DFT results

[r2SCAN] Hf4ZnAlC2 (P-6m2, No. 187) (remark: metallic, and in good metals electrons carry most of the heat): longitudinal wave velocity = 4.90 km s⁻¹, transverse wave speed cT = 2.84 km s⁻¹, mean sound velocity vm = 3.16 km s⁻¹, Debye temperature θD = 370 K, minimum lattice thermal conductivity κ_min = 0.91 W/m·K
[r2SCAN] Ni2RuIrAl4 (R-3m, No. 166) (remark: metallic, and in good metals electrons carry most of the heat): longitudinal wave velocity = 5.56 km s⁻¹, minimum lattice thermal conductivity κ_min = 1.1 W/m·K